Computed values

compound & space group & functional & calculated band gap [eV] \\
\hline
Al$_{3}$RuHf$_{2}$ & P6$_{3}$/mmc & rSCAN & 0.0 \\